With r2SCAN with HSE06 band edges, we obtain for a substitutional F impurity at the S site (F_S) in Ga4ZnAs4S (R3m, No. 160) (defect formation energy minimized over growth conditions) (remark: further charges may be stable) a formation energy for E_F in the middle of the band gap of 1.26 eV.
Calculations on an O vacancy defect (Vac_O) in GdFeO3-type RhBiO3 (8d (0.19, 0.54, 0.67), at the defect's most favourable chemical potentials) with r2SCAN with HSE06 band edges yield a formation energy for E_F in the middle of the band gap of 1.59 eV.
With r2SCAN+rVV10 with HSE06 band edges, we obtain for a Se interstitial (Se_i) in LaBi3Se6 (lanthanum bismuth selenide) (P21/m, No. 11) (defect formation energy minimized over growth conditions) (remark: further charges may be stable) a formation energy for E_F in the middle of the band gap of 1.53 eV.
With r2SCAN+rVV10 with HSE06 band edges, we obtain for a substitutional F impurity at the O site (F_O) in C12H16CaK2N12O16 (C2/m, No. 12) (chemical potentials from equilibrium with the compound's decomposition products, position 4i, (x, y, z) = (0.11, 0, 0.33)) a formation energy for E_F in the middle of the band gap of 0.52 eV.
Calculations on O on N's site in Ca4(CN2)N2 (Pnma) (site 4c at 0.5 0.25 0.62, in the growth that favours it most) with r2SCAN with HSE06 band edges yield a formation energy for E_F in the middle of the band gap of 0.02 eV.
With r2SCAN with HSE06 band edges, we obtain for a substitutional Br impurity at the S site (Br_S) in YPS (Pnma, No. 62) (4c site (0.49, 0.25, 0.69), most favorable growth conditions for this defect) a formation energy for E_F in the middle of the band gap of 0.15 eV.
Calculations on Li vacancy in LiSeF5 (Cc) (in the growth that favours it most) with r2SCAN with HSE06 band edges (remark: further charges may be stable) yield a formation energy for E_F in the middle of the band gap of -0.32 eV.
Calculations on a substitutional Cu impurity at the Be site (Cu_Be) in BeCN2 (I-42d, No. 122) (equilibrated with the crystal's decomposition phases) with r2SCAN with HSE06 band edges yield a formation energy for E_F in the middle of the band gap of 1.36 eV.
With r2SCAN with HSE06 band edges, we obtain for interstitial Zn in 3C-SiC (F-43m) (in the growth that favours it most) (remark: further charges may be stable) a formation energy for E_F in the middle of the band gap of 5.46 eV.
Calculations on a substitutional P impurity at the S site (P_S) in KTbS2 (potassium terbium sulfide) (R-3m, No. 166) (defect formation energy minimized over growth conditions) with r2SCAN+rVV10 with HSE06 band edges (remark: further charges may be stable) yield a formation energy for E_F in the middle of the band gap of 1.36 eV.
With r2SCAN with HSE06 band edges, we obtain for a substitutional Si impurity at the Ga site (Si_Ga) in Y3GaS6 (yttrium gallium sulfide) (Cmc21, No. 36) (defect formation energy minimized over growth conditions) a formation energy for E_F in the middle of the band gap of -0.06 eV.
With r2SCAN with HSE06 band edges, we obtain for a substitutional Nb impurity at the Ti site (Nb_Ti) in Cu2TiTe3 (copper titanium telluride) (C2/m, No. 12) (defect formation energy minimized over growth conditions) (remark: further charges may be stable) a formation energy for E_F in the middle of the band gap of 0.66 eV.
Calculations on a substitutional Ho impurity at the Ca site (Ho_Ca) in CaZn2Sb2 (calcium zinc antimonide) (P-3m1, No. 164) (defect formation energy minimized over growth conditions) with r2SCAN+rVV10 with HSE06 band edges (remark: further charges may be stable) yield a formation energy for E_F in the middle of the band gap of 0.64 eV.
Calculations on a substitutional Sb impurity at the Se site (Sb_Se) in Ba2P2Se6 (P21/c, No. 14) (at (0.33, 0.52, 0.26), Wyckoff 4e, for the growth condition that minimizes the defect's E_f) with r2SCAN+rVV10 with HSE06 band edges yield a formation energy for E_F in the middle of the band gap of 1.56 eV.
Calculations on interstitial O in Zr3O3N2 (Cmcm) (in the growth that favours it most) with r2SCAN with HSE06 band edges yield a formation energy for E_F in the middle of the band gap of 3.14 eV.
Calculations on an interstitial Zn atom (Zn_i) in cubic Dy2O3 (defect formation energy minimized over growth conditions) with r2SCAN with HSE06 band edges yield a formation energy for E_F in the middle of the band gap of 1.79 eV.